compound & space group & functional & result \\
\hline
U$_3$Ni$_2$P$_4$ & C2/m & DFT (r2SCAN) & energy above hull 86 meV/atom; cohesive energy 5.40 eV/atom; states at Fermi level 0.73 per eV per atom; unenhanced Sommerfeld coefficient 15.57 mJ/(mol K²); density 9.86 g/cm³; formation energy with spin-orbit coupling -1.053 eV/atom \\
SmMnSbO & P4/nmm & DFT (r2SCAN) & vibrational entropy (50 K) 16.4 J/(mol K); vibrational entropy (100 K) 46.8 J/(mol K); vibrational entropy (200 K) 96.0 J/(mol K); vibrational entropy (298 K) 130.4 J/(mol K); vibrational entropy (600 K) 196.4 J/(mol K); vibrational entropy (1000 K) 246.8 J/(mol K) \\
Nb4Ir3Pt & P2/m & DFT (r2SCAN) & energy above hull 0.0 meV/atom; cohesive energy 7.22 eV/atom; states at Fermi level 0.76 per eV per atom; unenhanced Sommerfeld coefficient 14.32 mJ/(mol K²); density 14.91 g/cm³; formation energy with spin-orbit coupling -0.619 eV/atom \\
MnIrO$_4$ & Cmmm & r2SCAN+U & energy above hull 11 meV/atom; states at Fermi level 0.21 per eV per atom; unenhanced Sommerfeld coefficient 2.94 mJ/(mol K²); density 8.42 g/cm³; formation energy with spin-orbit coupling -1.445 eV/atom \\